First-principles data

HfZrO$_{4}$ (Pc), defect pair of a H interstitial defect and Zr-site Al, ordered mixed crystal / HSE06 hybrid DFT / binding energy (positive if bound) for Fermi level in the middle of the gap: 0.81 eV / binding energy (positive if bound) for Fermi level at the conduction band minimum: -0.01 eV / binding energy (positive if bound) for neutral defects: 5.05 eV
monoclinic HfO$_{2}$ (P2$_{1}$/c), defect pair of a F interstitial defect and O-site C / PBE0 (remark: C_O–F_i(+5) can rearrange into a lower defect; C_O–F_i(+5) may not be converged; C_O–F_i can rearrange into a lower defect; the host may rearrange around C_O(+6); C_O(+6) may not be converged; F_i can rearrange into a lower defect) / binding energy (positive if bound) for (C$_{O}$-F$_{i}$) (q = +5) from C$_{O}$ (q = +6) + F$_{i}$ (q = -1): 1.51 eV
cubic Y$_{2}$O$_{3}$, defect pair of Y-site Ge and Y-site Ca / HSE06 hybrid DFT (remark: some electrons of Ca_Y–Ge_Y(-3) may be the host's own; some electrons of Ge_Y(-2) may be the host's own) / binding energy (positive if bound) for (Ca$_{Y}$-Ge$_{Y}$) (q = -3) from Ca$_{Y}$ (q = -1) + Ge$_{Y}$ (q = -2): -0.37 eV
InGaZnO$_{4}$ (P2/m), defect pair of Ga-site Sn and Ga-site Sn, ordered mixed crystal / r2SCAN meta-GGA / binding energy (positive if bound) for (Sn$_{Ga}$-Sn$_{Ga}$) (q = +2) from Sn$_{Ga}$ (q = +1) + Sn$_{Ga}$ (q = +1): -0.43 eV
zinc blende SiGe, defect pair of a missing Si atom and Si-site As, ordered mixed crystal / HSE06 hybrid DFT (remark: As_Si–v_Si(-3) can rearrange into a lower defect) / binding energy (positive if bound) for Fermi level at the conduction band minimum: 1.15 eV
HfSiO$_{4}$ (I4$_{1}$/amd), defect pair of Si on the Hf site and Si-site Al / PBE0 (remark: Al_Si–Si_Hf(+1) can rearrange into a lower defect; Al_Si–Si_Hf can rearrange into a lower defect; the host may rearrange around Al_Si–Si_Hf(+1)) / binding energy (positive if bound) for (Al$_{Si}$-Si$_{Hf}$) (q = +1) from Al$_{Si}$ (q = 0) + Si$_{Hf}$ (q = +1): 0.96 eV
rhombohedral LaAlO$_{3}$ (R-3c), defect pair of O-site F and La-site Ca / HSE06 hybrid DFT / binding energy (positive if bound) for neutral defects: 5.36 eV
cubic BAs, boron–arsenic divacancy / HSE06 hybrid DFT (remark: v_As–v_B can rearrange into a lower defect; v_As(+1) can rearrange into a lower defect) / binding energy (positive if bound) for Fermi level at the valence band maximum: 1.88 eV
GaN, defect pair of a N self-interstitial and Ga-site Fe / r2SCAN meta-GGA / binding energy (positive if bound) for (Fe$_{Ga}$-N$_{i}$) (q = +2) from Fe$_{Ga}$ (q = 0) + N$_{i}$ (q = +2): 0.95 eV / binding energy (positive if bound) for (Fe$_{Ga}$-N$_{i}$) (q = +1) from Fe$_{Ga}$ (q = 0) + N$_{i}$ (q = +1): 0.95 eV / binding energy (positive if bound) for (Fe$_{Ga}$-N$_{i}$) (q = 0) from Fe$_{Ga}$ (q = 0) + N$_{i}$ (q = 0): 1.39 eV / binding energy (positive if bound) for (Fe$_{Ga}$-N$_{i}$) (q = -1) from Fe$_{Ga}$ (q = 0) + N$_{i}$ (q = -1): 1.11 eV
monoclinic ZrO$_{2}$, defect pair of Zr-site Y and Zr-site Si / HSE06 hybrid DFT (remark: some electrons of Si_Zr–Y_Zr(-3) may be the host's own; some electrons of Si_Zr(-2) may be the host's own) / binding energy (positive if bound) for Fermi level at the conduction band minimum: -0.13 eV
BN (F-43m), defect pair of N-site S and B-site C / HSE06 hybrid DFT (remark: C_B–S_N(0) can rearrange into a lower defect; C_B–S_N can rearrange into a lower defect) / binding energy (positive if bound) for (C$_{B}$-S$_{N}$) (q = 0) from C$_{B}$ (q = -1) + S$_{N}$ (q = +1): 1.54 eV
alpha-quartz SiO$_{2}$ (P3$_{2}$21), defect pair of a Cu interstitial defect and O-site N / r2SCAN meta-GGA / binding energy (positive if bound) for (N$_{O}$-Cu$_{i}$) (q = +2) from N$_{O}$ (q = 0) + Cu$_{i}$ (q = +2): 0.96 eV / binding energy (positive if bound) for (N$_{O}$-Cu$_{i}$) (q = +1) from N$_{O}$ (q = 0) + Cu$_{i}$ (q = +1): 1.58 eV / binding energy (positive if bound) for (N$_{O}$-Cu$_{i}$) (q = 0) from N$_{O}$ (q = -1) + Cu$_{i}$ (q = +1): 2.32 eV
4H-SiC (P6$_{3}$mc), defect pair of C-site N and C-site N / r2SCAN meta-GGA / binding energy (positive if bound) for (N$_{C}$-N$_{C}$) (q = +2) from N$_{C}$ (q = +1) + N$_{C}$ (q = +1): -0.48 eV
AlN, defect pair of Al-site Ge and Al-site Ge / r2SCAN meta-GGA (remark: the host may rearrange around Ge_Al–Ge_Al(-2)) / binding energy (positive if bound) for (Ge$_{Al}$-Ge$_{Al}$) (q = -2) from Ge$_{Al}$ (q = -1) + Ge$_{Al}$ (q = -1): 0.07 eV
corundum (Al$_{2}$O$_{3}$), defect pair of a missing O atom and Al-site La / HSE06 hybrid DFT / binding energy (positive if bound) for Fermi level in the middle of the gap: 2.01 eV / binding energy (positive if bound) for Fermi level at the conduction band minimum: 2.08 eV / binding energy (positive if bound) for neutral defects: 1.23 eV
hexagonal La$_{2}$O$_{3}$, defect pair of La-site Zr and O-site N / PBE0 (remark: the host may rearrange around N_O(+2)) / binding energy (positive if bound) for (N$_{O}$-Zr$_{La}$) (q = +3) from N$_{O}$ (q = +2) + Zr$_{La}$ (q = +1): 0.58 eV
monoclinic Ga$_{2}$O$_{3}$, defect pair of O-site N and Ga-site Ca / HSE06 hybrid DFT (remark: Ca_Ga–N_O(+1) has rearranged away from the named sites; the host may rearrange around Ca_Ga–N_O(+1)) / binding energy (positive if bound) for (Ca$_{Ga}$-N$_{O}$) (q = +1) from Ca$_{Ga}$ (q = -1) + N$_{O}$ (q = +2): 1.14 eV
beta-Si$_{3}$N$_{4}$, defect pair of a missing N atom and Si-site C / r2SCAN meta-GGA (remark: C_Si–v_N(-3) can rearrange into a lower defect; C_Si–v_N can rearrange into a lower defect) / binding energy (positive if bound) for (C$_{Si}$-V$_{N}$) (q = -3) from C$_{Si}$ (q = -2) + V$_{N}$ (q = -1): 1.70 eV
CaF2 (Fm-3m), vacancy of Ca next to interstitial F / r2SCAN meta-GGA / binding energy (positive if bound) for (V$_{Ca}$-F$_{i}$) (q = -1) from V$_{Ca}$ (q = -1) + F$_{i}$ (q = 0): 0.83 eV / binding energy (positive if bound) for (V$_{Ca}$-F$_{i}$) (q = -2) from V$_{Ca}$ (q = -2) + F$_{i}$ (q = 0): 0.42 eV
Si, As–vacancy pair (E center) / HSE06 hybrid DFT (remark: the host may rearrange around v_Si(-2)) / binding energy (positive if bound) for (As$_{Si}$-V$_{Si}$) (q = -1) from As$_{Si}$ (q = +1) + V$_{Si}$ (q = -2): 1.57 eV
zinc-blende InP (F-43m), Cd on In's site next to Mg on In's site / HSE06 hybrid DFT (remark: the host may rearrange around Cd_In–Mg_In(0)) / binding energy (positive if bound) for Fermi level at the valence band maximum: 0.08 eV / binding energy (positive if bound) for neutral defects: 0.08 eV